First-principles data

Compound  Symmetry  System  Method  Remark  Result
monoclinic YIn2AlSe6  C2/c, No. 15  -  r²SCAN+rVV10  -  atomic volume 27.9 Å^3/atom
rhombohedral ordered InSe0.75S0.25  R3m, No. 160  -  RS-DDH  -  theoretical lowest direct bandgap 1.298 eV
3R-tungsten disulfide  -  W(S) defect, 3a (0, 0, 0.42)  r²SCAN+rVV10 with HSE06 band edges  further charges may be stable  number of unpaired electrons (q = +1) 1; number of unpaired electrons (q = -1) 1
SrAg3Ga2  P-1  -  vdW-DF-cx  -  near-Fermi-level density of states (DOS, window half-width ≈ 0.4 eV) 0.435 states/eV per atom
Na4Ag2Br3Cl3  Amm2  -  AM05  -  ΔE_f -1.30 eV atom⁻¹
orthorhombic TaW2  Fmmm, No. 69  -  r2SCAN meta-GGA  -  interband ε_2 at 3 eV 19; interband ε_2 at 5 eV 18
LaYPSe  R3m  -  r²SCAN+rVV10  -  interband ε_2 at 0.5 eV 4.2; interband ε_2 at 0.75 eV 8.5; interband ε_2 at 1 eV 4.6; interband ε_2 at 1.25 eV 2.0; interband ε_2 at 1.5 eV 1.1; interband ε_2 at 2 eV 0.83
orthorhombic tin triphosphide  Pmm2, No. 25  in the SnAs3 lattice  MACE-MPA-0 (machine-learned potential)  doubtful: it relaxed to a cell whose proportions differ from the given one's by over 8%  lowest optical phonon frequency at Γ (imaginary shown as negative) -348.2 cm-1
triclinic ScPSe3S  P-1, No. 2  -  r²SCAN+rVV10 and r²SCAN  -  Fröhlich coupling constant α for electrons 1.06; polaron binding energy for electrons 34 meV; Fröhlich electron-phonon coupling parameter for holes 1.24; hole polaron stabilization energy 40 meV; hole-polaron mass m_pol 1.8 m_e; mean LO phonon frequency ω_LO 31 meV
monoclinic MnZrSe4  C2/m, No. 12  -  r²SCAN+rVV10  -  vibrational Helmholtz free energy at 50 K 27 meV atom⁻¹; vibrational Helmholtz free energy at 100 K 22 meV atom⁻¹; vibrational Helmholtz free energy at 200 K 0.0 meV atom⁻¹; vibrational Helmholtz free energy at 298 K -33 meV atom⁻¹; vibrational Helmholtz free energy at 600 K -177 meV atom⁻¹; vibrational Helmholtz free energy at 1000 K -428 meV atom⁻¹
Tb2BiO2  I4/mmm  neutral Tb vacancy, Tb-rich  r2SCAN meta-GGA  -  E_f (unrelaxed) 9.12 eV
hexagonal SrPd4Al6  P-6m2, No. 187  -  r2SCAN meta-GGA  -  ΔE_f -0.74 eV atom⁻¹